First-principles data

formula & space group & theory & remark & result \\
\hline
Zr$_3$O$_3$N$_2$ & Cmc2$_1$ & HSE06 hybrid DFT & - & calculated minimum direct band gap 4.16 eV; calculated band-gap energy (incl. SOC) 4.08 eV \\
CdReO$_4$Cl & C2/m & HSE06 hybrid DFT & - & calculated minimum direct band gap 4.39 eV; calculated band-gap energy (incl. SOC) 4.32 eV; calculated minimum direct band gap with spin-orbit coupling 4.36 eV \\
CsMo$_3$Br$_3$Cl$_4$ & P$\bar{3}$1c & HSE06 hybrid DFT & - & calculated minimum direct band gap 3.86 eV; calculated band-gap energy (incl. SOC) 3.84 eV \\
ν-DyBO$_3$ & P$\bar{1}$ & HSE06 hybrid DFT & 4f levels left out & calculated minimum direct band gap 7.27 eV \\
Rb$_2$Mg$_3$CdF$_{12}$ & R$\bar{3}$m & HSE06 hybrid DFT & - & calculated minimum direct band gap 0.75 eV \\
OsAl$_2$ & I4/mmm & r²SCAN0 & - & calculated minimum direct band gap 2.90 eV \\
C6H12Br2N4NiO2 & P21/c & HSE06 hybrid DFT & - & calculated minimum direct band gap 4.53 eV \\
CdCoP$_2$O$_7$ & P1 & HSE06 hybrid DFT & - & calculated minimum direct band gap 4.86 eV \\